Calculated properties

Ba2CaMg [P4/mmm] was studied in r2SCAN meta-GGA, where its field gradient Vzz (Ba) equals -0.27 ×10²¹ V/m², its field gradient's asymmetry (Ba) equals 0.00, its quadrupole coupling size (Ba) equals 1.52 MHz, its highest NQR line (Ba) equals 0.758 MHz, its field gradient Vzz (Ca) equals 0.38 ×10²¹ V/m² and its field gradient's asymmetry (Ca) equals 0.00.

YPtIn [P-62m] was studied in r2SCAN meta-GGA, where its states at the Fermi level equals 0.82 per eV per atom.

Within RPBE, the (131) facet of Pd13Ge2 [P-1] is found to have a work function of 4.77 eV.

Ca2Pd4ZnGe3 [P-4m2] was studied in r2SCAN meta-GGA, where its states at the Fermi level per eV per atom of its element (Ca 3d) equals 0.39, its states at the Fermi level per eV per atom of its element (Pd 4d) equals 0.29, its states at the Fermi level per eV per atom of its element (Zn 3d) equals 0.010, its states at the Fermi level per eV per atom of its element (Ge 4s) equals 0.047 and its states at the Fermi level per eV per atom of its element (Ge 4p) equals 0.64.

Within r2SCAN meta-GGA, CaMg12Zn5 [Immm] is found to have a states at the Fermi level of 0.39 per eV per atom.

CaPmCuSe3 [P21/m] was studied in r²SCAN+rVV10 shifted to the HSE06 gap (remark: 4f levels left out), where its theoretical onset above band gap equals 0.76 eV, its onset of direct absorption at 10 per μm equals 3.10 eV, its direct absorption at 589 nm equals 1.3 per μm and its efficiency of an ideal solar cell 0.5 μm thick by direct absorption equals 14.1 %.

CuCo2Ni [I-4m2] was studied in PET-OMat-S (machine-learned potential), where its lowest optical phonon at the zone centre (negative if imaginary) equals 185.1 cm⁻¹.

BaNi2(PO4)2 [R-3] was studied in r²SCAN+U, where its rms displacement along one axis at 0 K (Ba) equals 0.039 Å, its rms displacement along one axis at 0 K (Ni) equals 0.039 Å, its rms displacement along one axis at 0 K (P) equals 0.039 Å and its rms displacement along one axis at 0 K (O) equals 0.055 Å.

Within r²SCAN+rVV10, (NO2)ClO4 [C2/c] is found to have a gap slope with pressure of 98.2 meV/GPa, a theoretical gap slope with log volume of -2.12 eV, a theoretical least direct gap slope with log volume of -2.14 eV and a hydrostatic bulk modulus of 21.6 GPa.

Within DFT (PBEsol), Heusler TiRu2Ga is found to have a bulk modulus of 236 GPa.

FeCo8 [P-31m] was studied in r2SCAN meta-GGA, where its density equals 8.90 g/cm³, its cohesive energy equals 4.72 eV/atom and its states at Fermi level equals 0.67 per eV per atom.

Within r²SCAN + SOC, electrons in W3MoTe8 [P-6m2] (remark: The undoped crystal's own electrons and holes change the coefficient by 10 μV/K or more up to 10¹⁸ per cm³ at 600 K and up to 10¹⁹ at 900 K, and the second set's often at heavier doping and lower temperature too. Those values hang on the gap, and on giving electrons and holes the same relaxation time. r2SCAN usually makes a gap too narrow) is found to have a Seebeck coefficient at 900 K (doping 1e+18 per cm³) of -110 μV/K, a Seebeck coefficient at 900 K (doping 1e+19 per cm³) of -452 μV/K, a Seebeck coefficient at 900 K (doping 1e+20 per cm³) of -334 μV/K and a Seebeck coefficient at 900 K (doping 1e+21 per cm³) of -154 μV/K.

Y8PdGa2 [C2/m] was studied in r2SCAN meta-GGA, where its electrons per atom (filled shells, Y 4d) equals 2.0, its band centre from the Fermi level (filled shells, Y 4d) equals -1.32 eV, its electrons per atom (filled shells, Pd 4d) equals 9.2, its band centre from the Fermi level (filled shells, Pd 4d) equals -3.62 eV, its electrons per atom (filled shells, Ga 4s) equals 1.2 and its band centre from the Fermi level (filled shells, Ga 4s) equals -6.31 eV.

Within r2SCAN meta-GGA, Y2HfS5 [Pnma] is found to have a mean static permittivity of 17.8, a mean polar phonon of 38 meV and a mean phonon of 26 meV.

Within r2SCAN meta-GGA, double perovskite Ca2LaRuO6 is found to have a field gradient Vzz (Ca) of -3.14 ×10²¹ V/m², a field gradient's asymmetry (Ca) of 0.86, a quadrupole coupling size (Ca) of 3.10 MHz, a highest NQR line (Ca) of 0.611 MHz, a field gradient Vzz (La) of -14.3 ×10²¹ V/m² and a field gradient's asymmetry (La) of 0.59.

Sr2NiP [R3m] was studied in r²SCAN+rVV10, where its mean Bader basin volume (Sr) equals 33.9 Å³, its mean Bader basin volume (Ni) equals 18.6 Å³ and its mean Bader basin volume (P) equals 25.5 Å³.